amorphous Zn70Mg30 oxide by r²SCAN+rVV10 (remark: a learned potential made the glass) -> volumetric mass density 4.710 g cm⁻³, E-modulus 95.067 GPa, average number of nearest neighbors per cation 4.097, average bond length d_avg 1.979 angstrom, formation energy relative to the pure elements -1.897 eV per atom
Gd2Co7 [R-3m] by r2SCAN -> ρ_calc 9.23 g cm⁻³
a-Al0.86Hf0.14O1.57 by r²SCAN+rVV10 (remark: a learned potential made the glass) -> density d 4.35 g cm⁻³
a-Zn0.7In0.3O1.15 by r²SCAN+rVV10 (remark: a learned potential made the glass) -> volumetric mass density 6.028 g cm⁻³, E-modulus 93.548 GPa, average number of nearest neighbors per cation 4.539, average bond length d_avg 2.047 angstrom, formation energy relative to the pure elements -1.600 eV per atom
AlTi2VO6 [R3] by r2SCAN -> ρ_calc 4.54 g cm⁻³, E_coh 6.54 eV per atom
orthorhombic Cr-Au-Ga compound CrAu6Ga [Fmmm] by r2SCAN -> ρ_calc 15.9 g cm⁻³
Ag2BeSnTe4 [I-42m] by r2SCAN -> ρ_calc 5.84 g cm⁻³, E_hull (compound itself excluded from the hull) 32 meV atom⁻¹, E_coh 2.93 eV per atom, total density of states (TDOS) at E_F 0.06 per eV per atom
B28Fe62Si10 metallic glass by r2SCAN (remark: a learned potential made the glass) -> volumetric mass density 6.750 g cm⁻³, average coordination number 11.7, average bond length d_avg 2.413 angstrom, formation energy relative to the pure elements -0.0418 eV per atom
orthorhombic K2SiN2 [Ibam] by r2SCAN -> ρ_calc 2.71 g cm⁻³, E_hull (compound itself excluded from the hull) 6 meV atom⁻¹, E_coh 3.90 eV per atom
tetragonal Ba-Au-Zn compound BaAu8Zn4 [I4/mmm] by r2SCAN (remark: elastically unstable) -> ρ_calc 13.8 g cm⁻³
a-Al0.45La0.32Hf0.23O1.615 by r²SCAN+rVV10 (remark: a learned potential made the glass) -> density d 5.77 g cm⁻³
trigonal MgHf2N3 (magnesium hafnium nitride) [P-3m1] by r2SCAN -> ρ_calc 10.36 g cm⁻³, E_hull (compound itself excluded from the hull) 38 meV atom⁻¹, E_coh 6.54 eV per atom, total density of states (TDOS) at E_F 0.16 per eV per atom